r2SCAN+U run on AsMnO6Pd in C2/c, temperature: 300 K finished: phonon frequency at 50% of cumulative κ_lat (grain size 100 nm) = 110 cm-1, phonon frequency at 90% of cumulative κ_lat (grain size 100 nm) = 257 cm-1
DFT-r2SCAN run on Au2Ca3Ga4 in C2/m finished: bare intraband plasma frequency ħω_p = 3.73 eV, lowest of the three principal unscreened plasma energies = 2.65 eV, first (lowest) plasmon energy = 12.55 eV, −ε_1/ε_2 at 633 nm = 0.21, total solar absorptance of an opaque surface = 39 %, luminous transmittance of a 10 nm thick film = 21 %
r2SCAN+rVV10 run on film of Ta2B(001) (I4/mcm) on Ba2Nb5O9(001) (P4/mmm) finished: work per unit area to separate the interface into two free surfaces = 3.27 J m⁻², shortest interatomic distance across the interface = 2.11 Å, work function difference (Ta2B minus Ba2Nb5O9) = 1.84 eV
r2SCAN+U on a learned potential's paths run on tetragonal molybdenum(IV) oxide, migration of the oxygen vacancy, path: the easiest finished: migration barrier = 1.20 eV